| Compound | Symmetry | Method | Other spins edge below the valence band top [eV] | Other spins edge above the conduction band bottom [eV] |
|---|---|---|---|---|
| Pb2EuAl3O8 | Pn-3m | r²SCAN | 0.30 | 2.53 |